Computed values

When B(Si)–Cuᵢ in α-quartz silicon dioxide (P3₂21, trigonal) is calculated with DFT-HSE06 (remark: the host may rearrange around B_Si–Cu_i(-2)), the E(2−/0) - E_VBM is 6.62 eV and the E_CBM - E(2−/0) is 1.17 eV.
When Al(Zr)–Ta(Hf) in ordered Hf₀.₅Zr₀.₅O₂ (Pc, monoclinic) (ordered alloy structure) is calculated with PBE0, the E(0/+) - E_VBM is 1.27 eV, the E(−/0) - E_VBM is 5.30 eV and the E(2−/−) - E_VBM is 5.57 eV.
When interstitial H in BaGa2Se4 (Cccm) is calculated with DD-RSH-CAM, the E(−/+) - E_VBM is 2.45 eV and the E_CBM - E(−/+) is 0.99 eV.
When the point defect V(Dy) in RbDyO₂ (R-3m, rhombohedral) is calculated with r2SCAN with HSE06 band edges (remark: 4f levels left out), the E(3−/2−) - E_VBM is 2.02 eV and the E_CBM - E(3−/2−) is 3.06 eV.
When O on P's site in Zn2Ge2AsP3 (C2) (site 2b at 0 0.76 0.5) is calculated with DFT-HSE06, the E(−/+) - E_VBM is 0.71 eV and the E_CBM - E(−/+) is 1.08 eV.
When the point defect V(S) in Cu₂MgSiS₄ (Pmn2₁, orthorhombic) (2a (0, 0.36, 0.89)) is calculated with r2SCAN with HSE06 band edges (remark: further charges may be stable), the E(0/2+) - E_VBM is 0.49 eV, the E_CBM - E(0/2+) is 2.57 eV, the E(−/0) - E_VBM is 2.25 eV, the E_CBM - E(−/0) is 0.81 eV, the E(2−/−) - E_VBM is 2.70 eV and the E_CBM - E(2−/−) is 0.37 eV.
When the point defect F(O) in Bi₆MgO₈(SO₄)₂ (C2, monoclinic) (crystallographic site 2b, atomic coordinates (0, 0.28, 0.5)) is calculated with r2SCAN with HSE06 band edges, the E(0/+) - E_VBM is 3.65 eV, the E_CBM - E(0/+) is 0.65 eV, the E(−/0) - E_VBM is 3.67 eV and the E_CBM - E(−/0) is 0.63 eV.
We ran r2SCAN with HSE06 band edges on the point defect V(Mg) in Mg₃WO₆ (R-3, rhombohedral) and found that its E(2−/−) - E_VBM is 2.03 eV and its E_CBM - E(2−/−) is 2.78 eV.